Calculated properties

* triclinic CH3F2NOS [No. 2], at 1 GPa: rVV10 volume per atom 10.4 Å³ per atom
* tetragonal ZrNi15Sn4 [No. 123]: r2SCAN volume per atom 12.6 Å³ per atom
* trigonal Ir3Si2 [No. 164], (0001) biaxial strain, ε = -1%: PBEsol volume per atom 13.9 Å³ per atom
* Ru2Cu3PtAl6 [P4/mmm]: HSE06 volume per atom 13.4 Å³ per atom
* monoclinic Ta2Nb2C3 [No. 12]: PBEsol volume per atom 12.3 Å³ per atom
* trigonal PtCu3Ag2 [No. 164]: MACE-MPA-0 (machine-learned potential) volume per atom 14.8 Å³ per atom
* Ca2CoAuN [P4/mmm]: r2SCAN volume per atom 17.9 Å³ per atom
* hexagonal Sc3Mg3PdGe2 [No. 189]: r2SCAN volume per atom 19.2 Å³ per atom
* monoclinic KGaI2 [No. 8]: r2SCAN+rVV10 volume per atom 39.1 Å³ per atom
* hexagonal Ti5VGa3 [No. 193]: r2SCAN volume per atom 15.8 Å³ per atom
* tetragonal Zr4VGa3 [No. 140]: r2SCAN volume per atom 18.9 Å³ per atom
* orthorhombic Sc6SiGeS4 [No. 59], (2,2) superlattice: SevenNet-0 (machine-learned potential) volume per atom 18.9 Å³ per atom